First-principles data

Calculations on CuCd(SeO$_{3}$)$_{2}$ (P2$_{1}$/c) with HSE06+D3 yield a ΔE$_{f}$ of -0.89 eV/atom.